Calculated properties

Calculations on SI (Aea2) with rev-vdW-DF2 yield a cell volume V of 504.8 Å³, a number of atoms in the cell of 16 and a volume per atom of 31.55 Å³. Calculations on potassium tin tribromide (P2_13) with DFT-r2SCAN yield a volume of the unit cell of 797.8 Å³, a number of atoms in the cell of 20 and a volume per atom of 39.89 Å³. With DFT-r2SCAN, we obtain for Cu3AlCo6W2 (I4mm) (remark: doubtful) a volume of the conventional unit cell (Z = 2) of 289.8 Å³. Calculations on Bi3Sr5 (P6_3/mcm) with PET-OMat-S (machine-learned potential) yield a unit cell volume of 630.0 Å³ and a number of atoms in the cell of 16. Calculations on FeCoScGe2 (I-4m2) with DFT-HSE06 yield a unit-cell volume (10 atoms) of 145.7 Å³. Calculations on krypton (P6_3/mmc) with r²SCAN+rVV10 yield a cell volume of 85.19 Å³, a number of atoms in the cell of 2 and a volume per atom of 42.60 Å³. With DFT-PBE, we obtain for Nb2SrBaO6 (P4/mmm) a cell volume V (10 atoms) of 137.4 Å³ and a volume per atom of 13.74 Å³. Calculations on SiAsH (R-3) with DFT-r2SCAN yield a cell volume V (hexagonal axes, 54 atoms) of 970.4 Å³. Calculations on CrW3B8 (P3m1) with DFT-PBE yield a unit cell volume (Z = 1) of 106.8 Å³. With DFT-r2SCAN, we obtain for rutile (titanium dioxide) a volume of the unit cell (Z = 2) of 62.71 Å³ and a volume per atom of 10.45 Å³. With DFT-PBE, we obtain for SnGe3O8 (C2/m) a unit-cell volume (24 atoms) of 250.4 Å³. With MACE-MPA-0 (machine-learned potential), we obtain for lanthanum monoxide (I-43m) a cell volume V of 421.6 Å³, a number of atoms in the cell of 16 and a volume per atom of 26.35 Å³. With DFT-r2SCAN, we obtain for BeCN2 (Pnma) a volume of the conventional unit cell of 151.4 Å³ and a number of atoms in the cell of 16. Calculations on Ge3Si (Pmc2_1) with DFT-PBEsol yield a unit cell volume of 177.1 Å³ and a number of formula units Z of 2. Calculations on In2CuS4 (Fd-3m) with DFT (LDA) yield a volume of the unit cell (Z = 8) of 1116 Å³ and a volume per atom of 19.94 Å³. With PET-OMAD-S (machine-learned potential), we obtain for Ti6BSi2 (P-62m) a unit cell volume of 128.5 Å³, a number of formula units Z of 1 and a volume per atom of 14.28 Å³. With DFT-r2SCAN, we obtain for Hf3TiPt6Ni6 (Fmm2) a unit cell volume of 904.5 Å³ and a number of atoms in the cell of 64. With DFT (LDA), we obtain for Cu2CaSiS4 (I-42m) a unit-cell volume (16 atoms) of 299.6 Å³ and a volume per atom of 18.72 Å³. With DFT-r2SCAN, we obtain for aluminum metaborate (Imm2) a cell volume V (20 atoms) of 285.4 Å³. Calculations on AlZn2LiO4 (I-42m) with rMS-RPBEl yield a volume of the conventional unit cell (Z = 2) of 182.2 Å³. Calculations on Ag2GeTe3 (Imm2) with r²SCAN+rVV10 yield a cell volume V of 369.4 Å³ and a number of formula units Z of 2. With DFT-r2SCAN, we obtain for Ta2SnNaS4 (P3m1) a unit cell volume of 155.4 Å³ and a number of formula units Z of 1. Calculations on AgAuClBr (P3m1) with PET-OMat-S (machine-learned potential) yield a unit cell volume (Z = 1) of 117.5 Å³. Calculations on RuMoP (Pnma) with DFT-r2SCAN yield a unit cell volume (Z = 4) of 161.9 Å³. Calculations on Sc4As3S (Cmmm) with DFT-r2SCAN yield a unit cell volume of 317.3 Å³ and a number of formula units Z of 2. Calculations on AlCuAg2 (P2/m) with BEEF-vdW yield a cell volume V of 64.85 Å³ and a number of formula units Z of 1. With MACE-MPA-0 (machine-learned potential), we obtain for AlRu3Ta2 (P4/mmm) a unit cell volume (6 atoms) of 90.49 Å³. Calculations on Fe3P (I-4) with DFT-r2SCAN yield a unit cell volume (32 atoms) of 363.5 Å³. With DFT-r2SCAN, we obtain for Tc2Zr3Mg (P4/mmm) a cell volume V (Z = 1) of 116.9 Å³. Calculations on MoLa2SbSe2 (P-4m2) with PET-OMat-S (machine-learned potential) yield a unit-cell volume (6 atoms) of 162.8 Å³ and a volume per atom of 27.13 Å³. With PET-OMat-S+D3(BJ) (machine-learned potential), we obtain for BiSbTe3 (Cm) a conventional cell volume (Z = 2) of 329.1 Å³. With DFT-r2SCAN, we obtain for BiPbKTeO6 (P1) a volume of the conventional unit cell of 318.4 Å³ and a number of formula units Z of 2.